Calculations on Ca3SnSi2O9 in No. 14 with DFT (r2SCAN) yield a unit cell volume of 769.2 Å³ and a number of formula units Z of 4.
With DFT (r2SCAN), we obtain for Hf2Ag3B3 in No. 164 a cell volume of 220.5 Å³ and a number of formula units Z of 2.
With r2SCAN+rVV10, we obtain for SnTe5 in No. 10 a unit cell volume (6 atoms) of 193.0 Å³ and a volume per atom of 32.17 Å³.
With DFT (r2SCAN), we obtain for KAg2AsO4 in I-42m a volume of the conventional unit cell of 244.8 Å³ and a number of atoms in the cell of 16.
Calculations on NaCl-type LuN with PET-OMat-S+D3(BJ) (machine-learned potential) yield a cell volume V of 104.7 Å³ and a number of formula units Z of 4.
With DFT-PBE, we obtain for Pb2CrMoO8 in No. 119 (remark: doubtful) a unit-cell volume of 408.6 Å³, a number of formula units Z of 2 and a volume per atom of 17.03 Å³.
Calculations on Ag9InSnBi in No. 156 with PET-OMAD-S (machine-learned potential) yield a cell volume (Z = 1) of 222.5 Å³.
With MS2, we obtain for rock-salt CdO a cell volume V of 103.6 Å³ and a number of formula units Z of 4.
Calculations on B5PAs4 in No. 160 with SevenNet-l3i5 (machine-learned potential) yield a cell volume (hexagonal axes) of 406.8 Å³, a number of atoms in the cell of 30 and a volume per atom of 13.56 Å³.
With DFT-PBEsol, we obtain for TaAl2 in Pnma a volume of the conventional unit cell (Z = 4) of 190.7 Å³ and a volume per atom of 15.90 Å³.
With PET-OMAD-S (machine-learned potential), we obtain for Zr8CN7 in No. 225 a unit cell volume (64 atoms) of 761.5 Å³.
Calculations on Cs4WSO6 in No. 143 with DFT (LDA) yield a volume of the conventional unit cell (Z = 1) of 286.7 Å³.
With MACE-MPA-0 (machine-learned potential), we obtain for HfZrTa2O8 in P-4m2 a cell volume V of 132.7 Å³ and a number of formula units Z of 1.
With DFT-PBE, we obtain for Ti2Ni2In in No. 127 a cell volume V (Z = 2) of 151.1 Å³.
With DFT (r2SCAN), we obtain for Fe5AlSi4 in No. 123 a unit cell volume of 103.6 Å³ and a number of atoms in the cell of 10.
With HISS, we obtain for NbSn in No. 198 a unit-cell volume of 157.7 Å³ and a number of formula units Z of 4.
With SevenNet-l3i5 (machine-learned potential), we obtain for Zn4GeSiO8 in No. 156 a volume of the conventional unit cell of 160.0 Å³ and a number of formula units Z of 1.
With DFT (r2SCAN), we obtain for LiPt2Ge in No. 140 a unit cell volume (32 atoms) of 479.4 Å³.
With DFT (r2SCAN), we obtain for W5Mo7 in P2/m a cell volume V of 188.9 Å³, a number of atoms in the cell of 12 and a volume per atom of 15.74 Å³.
Calculations on CoC2N2S2 in No. 12 with rVV10 (remark: doubtful) yield a cell volume V of 214.2 Å³ and a number of atoms in the cell of 14.
Calculations on GdNiO2 in C2/m with r2SCAN+U yield a volume of the unit cell (Z = 2) of 128.5 Å³.
Calculations on Ti2BeAl2 in No. 139 with DFT (r2SCAN) yield a unit-cell volume (Z = 2) of 147.6 Å³ and a volume per atom of 14.76 Å³.
With LAK, we obtain for Sr2CaP2 in No. 62 a volume of the unit cell (20 atoms) of 590.6 Å³.
Calculations on Pt6SnPb5 in No. 155 with DFT-PBEsol yield a cell volume V (hexagonal axes) of 776.6 Å³, a number of formula units Z of 3 and a volume per atom of 21.57 Å³.
With PBEsol+D3, we obtain for LaAgPb2Al in I-4m2 a conventional cell volume of 249.1 Å³, a number of formula units Z of 2 and a volume per atom of 24.91 Å³.
Calculations on BaNiGa in No. 187 with DFT (LDA) yield a unit-cell volume (3 atoms) of 69.66 Å³.
Calculations on Sr3Ca2Au in Immm with DFT (r2SCAN) yield a unit cell volume of 544.1 Å³ and a number of formula units Z of 2.
Calculations on YPd3B in Pm-3m with DFT (r2SCAN) yield a unit cell volume (5 atoms) of 79.00 Å³.
With revPBE, we obtain for Ti2GeC MAX phase in No. 194 a cell volume V of 109.2 Å³ and a number of atoms in the cell of 8.
Calculations on Ca2Pd3As in No. 166 with DFT-PBEsol yield a volume of the conventional unit cell (hexagonal axes) of 329.8 Å³ and a number of atoms in the cell of 18.
Calculations on α-Dy2S3 with optB86b-vdW yield a unit cell volume of 422.0 Å³ and a number of formula units Z of 4.
With DFT-PBEsol, we obtain for LaCuOS in No. 129 a volume of the conventional unit cell (Z = 2) of 129.8 Å³ and a volume per atom of 16.23 Å³.